Simulation summary

r2SCAN meta-GGA gives ordered YCu2Sn0.5Ge1.5 (P-4m2) an energy above the ground-state hull of 48 meV/atom, a cohesive energy of the solid of 4.34 eV per atom, a D(E_F) of 0.33 per eV per atom, a bare Sommerfeld coefficient of 3.95 mJ/(mol K²), a ρ of 7.24 g cm⁻³ and a ΔE_f with SOC of -0.469 eV per atom.

r²SCAN+rVV10 predicts that a-SiMgON (33.5 at.% Si, 3.7 at.% Mg, 47.1 at.% O and 15.7 at.% N) (remark: a learned potential made the glass) has a vibrational contribution to the entropy at 300 K of 1.56 k_B per atom and an E_ZPE of 104 meV/atom.

r²SCAN+rVV10 gives a-Si0.6N0.4:H (50 at.% H, density 1.970 g/cm³) (remark: a learned potential made the glass) a vibrational contribution to the entropy at 300 K of 1.156 k_B per atom and an E_ZPE of 164 meV/atom.

PBEsol+DMFT gives Ti3Te2Se (R32) a Sommerfeld parameter γ of 3.366 mJ/(mol K²).

PBEsol+DMFT gives RhCoNb6 (Pm-3) a Sommerfeld parameter γ of 19.448 mJ/(mol K²).

r2SCAN meta-GGA gives CoNiIr2 (I-4m2) an energy above the ground-state hull of 35 meV/atom, a cohesive energy of the solid of 5.89 eV per atom, a D(E_F) of 0.73 per eV per atom, a bare Sommerfeld coefficient of 6.88 mJ/(mol K²), a ρ of 16.64 g cm⁻³ and a ΔE_f with SOC of 0.013 eV per atom.

r2SCAN meta-GGA predicts that Cu3RhSr (Cmcm) has an energy above the ground-state hull of 138 meV/atom, a cohesive energy of the solid of 3.80 eV per atom, a D(E_F) of 0.45 per eV per atom, a bare Sommerfeld coefficient of 5.25 mJ/(mol K²) and a ρ of 7.43 g cm⁻³.

r2SCAN meta-GGA predicts that MnNi3 (P63/mmc) has an energy above the ground-state hull of 32 meV/atom, a cohesive energy of the solid of 4.47 eV per atom, a D(E_F) of 0.65 per eV per atom, a bare Sommerfeld coefficient of 6.08 mJ/(mol K²) and a ρ of 8.54 g cm⁻³.

r2SCAN meta-GGA gives La2Ag3Au2 (C2/m) an energy above the ground-state hull of 7 meV/atom, a cohesive energy of the solid of 3.87 eV per atom, a D(E_F) of 0.57 per eV per atom, a bare Sommerfeld coefficient of 9.45 mJ/(mol K²), a ρ of 10.13 g cm⁻³ and a ΔE_f with SOC of -0.548 eV per atom.

PET-OMAD-S (machine-learned potential) predicts that pyrite-type magnesium difluoride (MgF2) has a wavenumber of the lowest-lying optical phonon at the Brillouin zone centre (negative if imaginary) of 107.1 cm^-1, an average linear thermal expansion coefficient at 300 K of 16.71 10⁻⁶/K, a macroscopic Grüneisen parameter at 300 K of 1.593, a C_p at 300 K of 62.85 J/(mol K) and an entropy at 298.15 K of 57.66 J/(mol K). Experimentally, MgF2 (phase not stated) has a linear thermal expansion coefficient of 11 10⁻⁶/K (313 K, mean linear, averaged over directions). Experimentally, MgF2 (rutile, P42/mnm) has a Grüneisen parameter of 1.211 (293 K, using Hill average bulk modulus, pulse ultrasonic) and a standard entropy of 57.2 J/(mol K) (298 K). Experimentally, MgF2 (tetragonal, P42/mnm) has a heat capacity of 63.77 J/(mol K) (single crystal).

r2SCAN meta-GGA gives Bi2Ga2In7 (C2/m) an energy above the ground-state hull of 113 meV/atom, a cohesive energy of the solid of 2.38 eV per atom, a D(E_F) of 0.42 per eV per atom, a bare Sommerfeld coefficient of 10.9 mJ/(mol K²), a ρ of 7.78 g cm⁻³ and a ΔE_f with SOC of 0.083 eV per atom.

r2SCAN meta-GGA predicts that PdZrSc4 (P4/mmm) has an energy above the ground-state hull of 78 meV/atom, a cohesive energy of the solid of 4.57 eV per atom, a D(E_F) of 0.94 per eV per atom, a bare Sommerfeld coefficient of 13.32 mJ/(mol K²) and a ρ of 4.72 g cm⁻³.